First-principles data

With r2SCAN with HSE06 band edges, we obtain for IrSi on Si(001), with segregated Al (remark: this method failed its lab check) an n-type SBH of 0.67 eV and a p-type SBH of 0.45 eV.
Calculations on In2Cu2PdNiZr2 in P-4m2 with r²SCAN yield an average volume per atom of 16.4 Å3/atom.
Calculations on LaB6 (lanthanum hexaboride) in Pm-3m with LDA yield a DOS within ~0.2 eV of EF of 0.124 states/eV per atom.
Calculations on N_O in ordered Mg0.125Zn0.875O in P3m1 (site 1b at 1/3 2/3 0.88) with HSE yield a (+/0) level relative to the valence band maximum of 0.23 eV, a (+/0) level's depth below the conduction band minimum of 2.59 eV, a (0/−) level relative to the valence band maximum of 1.51 eV and a (0/−) level's depth below the conduction band minimum of 1.30 eV.